Calculated properties

1. Ca2VO4 (P21/c): r2SCAN+U unit cell volume (28 atoms) 370.7 Å³
2. NaSbS2 (C2/m): r2SCAN conventional cell volume (Z = 2) 181.6 Å³
3. MnF2 (I4/mmm): HISS volume of the unit cell (Z = 2) 69.17 Å³
4. InBiS2 (P-6m2): PBEsol cell volume V 110.7 Å³, number of atoms in the cell 4
5. HfFeIr4Zn2 (P4/mmm): r2SCAN unit cell volume 115.4 Å³, number of atoms in the cell 8
6. Rb2PbCeSe4 (P2/m): r2SCAN+rVV10 unit cell volume 258.4 Å³, number of formula units Z 1
7. cubic perovskite CsVF3: HISS cell volume V (5 atoms) 78.16 Å³, volume per atom 15.63 Å³
8. GaAlBAs3 (Cm): LDA conventional cell volume 228.3 Å³, number of atoms in the cell 12, volume per atom 19.02 Å³
9. MgZnPb2As4 (I-4): PBEsol unit cell volume 441.9 Å³, number of formula units Z 2
10. YLuAl2O6 (P4/mmm): HSE06 unit-cell volume (Z = 1) 98.44 Å³, volume per atom 9.844 Å³
11. Ti2Ru5AlB2 (P4/mbm): r2SCAN volume of the unit cell (Z = 2) 248.6 Å³
12. II-Ni4Nb2O9: r2SCAN unit-cell volume (60 atoms) 628.8 Å³